Task: estimate the r2SCAN+U result for Mn3Cr5O16 in Cm.
Answer: electrons per atom (filled shells, Mn 3d) 4.8, band centre from the Fermi level (filled shells, Mn 3d) -4.41 eV, electrons per atom (filled shells, Cr 3d) 3.9, band centre from the Fermi level (filled shells, Cr 3d) -3.19 eV, electrons per atom (filled shells, O 2p) 4.8 and band centre from the Fermi level (filled shells, O 2p) -3.54 eV

Task: estimate the r²SCAN result for BaPd4Ge4 in I4/m.
Answer: electrons per atom (filled shells, Ba 5p) 6.0, band centre from the Fermi level (filled shells, Ba 5p) -13.87 eV, electrons per atom (filled shells, Pd 4d) 9.3, band centre from the Fermi level (filled shells, Pd 4d) -3.70 eV, electrons per atom (filled shells, Ge 4s) 1.6 and band centre from the Fermi level (filled shells, Ge 4s) -8.64 eV

Task: estimate the r²SCAN result for LaZr3N4 in P63/mmc.
Answer: electrons per atom (filled shells, La 5d) 1.7, band centre from the Fermi level (filled shells, La 5d) -3.26 eV, electrons per atom (filled shells, La 4f) 0.3, band centre from the Fermi level (filled shells, La 4f) -2.53 eV, electrons per atom (filled shells, Zr 4d) 2.3 and band centre from the Fermi level (filled shells, Zr 4d) -4.19 eV

Task: estimate the r²SCAN result for EuIr4In2Ge4 in I-42m.
Answer: electrons per atom (filled shells, In 5s) 1.2, band centre from the valence band top (filled shells, In 5s) -5.78 eV, electrons per atom (filled shells, In 5p) 1.8, band centre from the valence band top (filled shells, In 5p) -4.00 eV, electrons per atom (filled shells, Ge 4s) 1.4 and band centre from the valence band top (filled shells, Ge 4s) -9.24 eV

Q: What does r²SCAN give for La3Mg2Ga in Cmmm?
A: The electrons per atom (filled shells, La 5d) is 2.5, the band centre from the Fermi level (filled shells, La 5d) is -1.27 eV, the electrons per atom (filled shells, La 4f) is 0.1, the band centre from the Fermi level (filled shells, La 4f) is -0.72 eV, the electrons per atom (filled shells, Ga 4s) is 1.3 and the band centre from the Fermi level (filled shells, Ga 4s) is -5.82 eV.

Task: estimate the r²SCAN result for MgCd2O3 in Cc.
Answer: electrons per atom (filled shells, Cd 4d) 9.9, band centre from the valence band top (filled shells, Cd 4d) -6.34 eV, electrons per atom (filled shells, O 2p) 5.4 and band centre from the valence band top (filled shells, O 2p) -1.70 eV

Task: estimate the r²SCAN result for YGa2Al in Cmcm.
Answer: electrons per atom (filled shells, Y 4d) 2.2, band centre from the Fermi level (filled shells, Y 4d) -2.51 eV, electrons per atom (filled shells, Ga 4s) 1.0, band centre from the Fermi level (filled shells, Ga 4s) -6.92 eV, electrons per atom (filled shells, Ga 4p) 2.2 and band centre from the Fermi level (filled shells, Ga 4p) -3.54 eV

Task: estimate the r²SCAN result for KZn13 in Fm-3c.
Answer: electrons per atom (filled shells, K 3p) 6.0, band centre from the Fermi level (filled shells, K 3p) -14.39 eV, electrons per atom (filled shells, Zn 3d) 10 and band centre from the Fermi level (filled shells, Zn 3d) -7.74 eV

Task: estimate the r2SCAN+rVV10 result for C13H12AgN3O3 in P-1.
Answer: electrons per atom (filled shells, N 2p) 3.5, band centre from the valence band top (filled shells, N 2p) -5.41 eV, electrons per atom (filled shells, H 1s) 0.6 and band centre from the valence band top (filled shells, H 1s) -6.40 eV

Q: What does r2SCAN+rVV10 give for Ba4Rh2AgZn in P-6m2?
A: The electrons per atom (filled shells, Ba 5p) is 6.0, the band centre from the Fermi level (filled shells, Ba 5p) is -14.12 eV, the electrons per atom (filled shells, Rh 4d) is 9.0, the band centre from the Fermi level (filled shells, Rh 4d) is -1.68 eV, the electrons per atom (filled shells, Ag 4d) is 9.8 and the band centre from the Fermi level (filled shells, Ag 4d) is -5.12 eV.

Task: estimate the r²SCAN result for Ni3Te2Se4 in C2/m.
Answer: electrons per atom (filled shells, Ni 3d) 8.7, band centre from the Fermi level (filled shells, Ni 3d) -2.56 eV, electrons per atom (filled shells, Te 5s) 1.9, band centre from the Fermi level (filled shells, Te 5s) -11.87 eV, electrons per atom (filled shells, Te 5p) 4.0 and band centre from the Fermi level (filled shells, Te 5p) -3.92 eV

Task: estimate the r²SCAN result for SrPd2GaGe in P4/nmm.
Answer: electrons per atom (filled shells, Pd 4d) 9.3, band centre from the Fermi level (filled shells, Pd 4d) -3.48 eV, electrons per atom (filled shells, Ga 4s) 1.3, band centre from the Fermi level (filled shells, Ga 4s) -6.31 eV, electrons per atom (filled shells, Ga 4p) 2.2 and band centre from the Fermi level (filled shells, Ga 4p) -2.83 eV